Computed values

crystal & symmetry & functional & result \\
\hline
In$_{2}$Y$_{2}$BN$_{5}$ & R$\bar{3}$m & HISS & lowest Γ-point phonon frequency excluding acoustic modes (imaginary reported as negative) -581.6 1/cm \\
TiBa$_{2}$S$_{4}$ & Pnma & r²SCAN+rVV10 & elastic constant C$_{11}$ 90.4 GPa; elastic constant C$_{12}$ 31.6 GPa; elastic constant C$_{13}$ 31.0 GPa; elastic constant C$_{22}$ 64.8 GPa; elastic constant C$_{23}$ 16.1 GPa; elastic constant C$_{33}$ 53.8 GPa \\